DFT results

| formula | method | remark | result |
|---|---|---|---|
| CsCl-type SmRh(100) deposited on cubic boron arsenide (100), coincidence cell 2 | r2SCAN+rVV10 | this method failed a lab check: work of separation | work of separation (WoS) 4.24 J/m² |
| cubic ScPt(110) deposited on NaTl-type LiGa(100) | r2SCAN+rVV10 | - | work of separation (WoS) 1.93 J/m²; shortest interatomic distance across the interface 2.41 angstrom; contact potential difference V_CPD -0.0836 eV |
| hexagonal cadmium sulfide (11-20) deposited on antiperovskite K3OI(110) | r2SCAN+rVV10 | - | work of separation (WoS) 0.52 J/m²; shortest interatomic distance across the interface 2.04 angstrom; interface dipole potential 2.83 eV |
| monoclinic molybdenum dioxide (010) deposited on tetragonal yttrium disilicide (001) | r2SCAN+rVV10 | - | work of separation (WoS) 1.98 J/m²; shortest interatomic distance across the interface 1.65 angstrom; contact potential difference V_CPD 1.65 eV |